First-principles data

tetragonal BaSr14La (P4/mmm); r2SCAN; magnetisation: 0.010 T; spin polarisation at Fermi level: 19 %
monoclinic Sr12P5N2 (C2/m); r2SCAN+rVV10; magnetisation: 0.055 T; spin polarisation at Fermi level: 79 %
KEuPd2F8 (I422); r2SCAN; magnetisation: 0.39 T; spin polarisation at Fermi level: 99 %
CuPtTaO6 (P42nm); r2SCAN+U; magnetisation: 0.24 T; spin polarisation at Fermi level: -90 %
trigonal CaAgCrCl6 (P-31c); r2SCAN+U; magnetisation: 0.16 T
rhombohedral PtSc7Cl12 (R-3); r2SCAN; magnetisation: 0.024 T
monoclinic KSr2PuBr8 (P2/m); r2SCAN+U; magnetisation: 0.13 T
tetragonal YRhSb2 (P4/nmm); r2SCAN; magnetisation: 0.048 T; spin polarisation at Fermi level: 13 %
rhombohedral Y2CoRu3 (R-3m); r2SCAN; magnetisation: 0.093 T; spin polarisation at Fermi level: -29 %
MoMnIrGe (F-43m); r2SCAN; magnetisation: 0.43 T; spin polarisation at Fermi level: 82 %
rhombohedral HfV6Sn4 (R-3m); r2SCAN; magnetisation: 0.022 T; spin polarisation at Fermi level: 18 %
rhombohedral Na2LiCrBr6 (R3); r2SCAN+U+rVV10; magnetisation: 0.13 T
orthorhombic Y4RhGa3 (Pmm2); r2SCAN; magnetisation: 0.048 T; spin polarisation at Fermi level: 11 %
trigonal Ba3GaSn2O9 (P-3m1); r2SCAN; magnetisation: 0.057 T; spin polarisation at Fermi level: -94 %
W3Co3N (Fd-3m); r2SCAN; magnetisation: 0.76 T; spin polarisation at Fermi level: -9 %
SrCa2Ga (Cmcm); r2SCAN; magnetisation: 0.075 T; spin polarisation at Fermi level: 58 %